Calculated properties

crystal & space group & case & method & remark & result \\
\hline
Mn1 O6 Pd1 Te1 & P$\bar{3}$1c & 600 K & r2SCAN+U & - & lattice component of thermal conductivity (κ$_l$) 6.0 W/(m·K); isotopically pure lattice thermal conductivity 6.0 W/(m·K); phonon thermal conductivity κ$_{ph}$ in grains of size 100 nm 4.4 W/(m·K); lattice thermal diffusivity α$_L$ 1.8 mm²/s; C$_V$/V 3.26 MJ/(m³ K); C$_v$-weighted anharmonic phonon linewidth as % of frequency 1.8 \\
scheelite gadolinium niobate & - & - & r2SCAN shifted to the HSE06 gap & - & n$_o$(589 nm) 2.18; refractive index along the c axis at 589 nm 2.09 \\
RbSbS2 & P-1 & interstitial S, in the growth that favours it most & r2SCAN+rVV10 with HSE06 band edges & further charges may be stable & ΔE$_f$(q = +2) with the Fermi energy at the VBM -0.39 eV; ΔE$_f$(q = +1) with the Fermi energy at the VBM 0.20 eV; ΔE$_f$(q = 0) with the Fermi energy at the VBM 0.79 eV; ΔE$_f$(q = -2) with the Fermi energy at the VBM 4.22 eV \\
BaGa$_2$O$_4$ (barium gallate) & Cc & 600 K & r²SCAN & - & lattice thermal conductivity along the a axis within a single 100 nm grain 1.2 W/(m·K); lattice thermal conductivity κ$_L$ of an individual 100 nm crystallite along the b axis 0.92 W/(m·K); grain-interior phonon thermal conductivity parallel to c at 100 nm grain size 1.4 W/(m·K) \\
Ba3Zr2S7 & I4/mmm & - & r2SCAN+rVV10 and r2SCAN & - & conduction-band Fröhlich electron–phonon coupling constant 1.52; electron polaron binding energy E$_p$ 54 meV; electron-polaron mass m$_{pol}$ 0.47 m_e; dimensionless Fröhlich hole–phonon coupling constant 2.40; polaronic binding energy of a hole 86 meV; polaron mass for holes 1.5 m_e \\
Cu2 O4 Sr1 & I4$_1$/a & $\mathrm{Cu_{Sr}}$ defect & r2SCAN with HSE06 band edges & further charges may be stable & unpaired electron number in the q = +1 state 2; unpaired electron number in the q = 0 state 1; unpaired electron number in the q = -1 state 0.00 \\
Ag$_3$Cr(NH$_3$)$_6$(CN)$_6$·2H$_2$O & P$\bar{1}$ & - & r2SCAN+rVV10 & - & root mean square displacement (RMSD) of N along the crystallographic a axis at 298 K 0.192 angstrom; root mean square displacement (RMSD) of N along the crystallographic b axis at 298 K 0.181 angstrom; root-mean-square displacement of nitrogen along the c axis at 298 K 0.187 angstrom; root mean square displacement (RMSD) of H along the crystallographic a axis at 298 K 0.253 angstrom; root mean square displacement (RMSD) of H along the crystallographic b axis at 298 K 0.242 angstrom; root-mean-square displacement of hydrogen along the c axis at 298 K 0.255 angstrom \\
Al1 As1 Ga1 Sb1 & P3m1 & - & r²SCAN & - & E$_{form}$ -0.4 eV per atom \\